DFT results

We ran r2SCAN with spin–orbit coupling on C$_{10}$H$_{10}$N$_2$S$_6$Zn [C2/c] and found that its r²SCAN bandgap including SOC is 2.47 eV.
We ran Boltzmann equation in the hybrid HSE06 on ordered Sc$_{0.25}$Ga$_{0.75}$N [Cm] (temperature: 300) and found that its average lattice thermal conductivity at room temperature from the Boltzmann transport equation (HSE06) is 68.49 W m-1 K-1, its HSE06 Boltzmann-transport lattice thermal conductivity κ$_l$ along the poorest-conducting direction at room temperature is 57.26 W m-1 K-1, its anisotropy factor κ$_{lat}$(max)/κ$_{lat}$(min) at room temperature from the BTE with the HSE06 hybrid functional is 1.46, its phonon ⟨Γ/ω⟩ at room temperature (HSE06, BTE) is 0.40 % and its off-diagonal share of the lattice thermal conductivity at room temperature in an HSE06 BTE calculation is 0.00 %.
When B33 ZrNi [Cmcm] is calculated with HSE06+D3, the Debye characteristic temperature is 289 K. In experiments on ZrNi (Cmcm), the Debye temperature is 270 K (CrB type).
When Zr$_2$Ti$_2$PbP [I4mm] is calculated with DFT (r2SCAN), the lowest optical phonon frequency at Γ (imaginary shown as negative) is 99.39 cm^-1.
We ran DFT (r2SCAN) on B19 WIr [Pmma] and found that its superconducting energy gap is 0.21 meV, its superconducting gap spread is 94 %, its London penetration depth λ$_L$ is 36 nm, its superconducting coherence length is 440 nm, its γ (with electron-phonon mass enhancement) is 4.2 mJ/(K² mol of formula units) and its N(E$_F$) for both spins is 0.60 per eV per atom.
We ran r2SCAN+rVV10 on SrAuSb [P63/mmc] and found that its theoretical density is 8.13 g/cm^3, its energy relative to competing phases is -133 meV per atom, its cohesive energy (E$_{coh}$) is 3.85 eV/atom and its D(E$_F$) is 0.03 per eV per atom.
When a $\mathrm{V_{Sn}}$ center in BaAg$_2$SnSe$_4$ [I222] (Δμ at the growth limit of lowest defect ΔH$_f$) is calculated with r2SCAN+rVV10 with HSE06 band edges, the defect formation energy at mid-gap is 0.52 eV.
When C$_4$H$_6$Cl$_{10}$Si$_4$ [P-1] (at 8 GPa) is calculated with DFT (LDA), the harmonic mean of the directional hole effective masses is 1.557 mₑ.
When holes in MgSeO4 [Pnma] is calculated with HSE06 with spin–orbit coupling, the thermopower at 600 K for a doping level of 1e+18 cm⁻³ is 758 μV K⁻¹, the thermopower at 600 K for a doping level of 1e+19 cm⁻³ is 560 μV K⁻¹, the thermopower at 600 K for a doping level of 1e+20 cm⁻³ is 362 μV K⁻¹ and the thermopower at 600 K for a doping level of 1e+21 cm⁻³ is 171 μV K⁻¹.
We ran DFT (r2SCAN) on SrMgAu$_2$Ga [I-4m2] and found that its maximum ρλ over the transport axes is 20.4 ×10⁻¹⁶ Ω m².
When LaTiTaIr2 [I-4m2] is calculated with DFT (r2SCAN), the average QTAIM atomic volume of La is 21.8 Å^3, the average QTAIM atomic volume of Ti is 10.7 Å^3, the average QTAIM atomic volume of Ta is 15.9 Å^3 and the average QTAIM atomic volume of Ir is 27.4 Å^3.
We ran DFT (r2SCAN) on V4Ru3Ir [Pmmm] and found that its bare intraband plasma frequency ħω_p is 5.60 eV, its smallest principal value of unscreened ħω_p is 5.33 eV, its lowest plasmon energy is 11.05 eV, its α$_s$ (opaque sample) is 37 %, its VLT (10 nm film) is 15 % and its width of the photon-energy range with hyperbolic dispersion is 0.00 eV.